With PBE+D3(BJ), we obtain for AuInI4 in C2/m (at 1 GPa) a distance from I to its farthest first-shell neighbor of 3.088 angstrom and a ΔV/V of -4.882 %.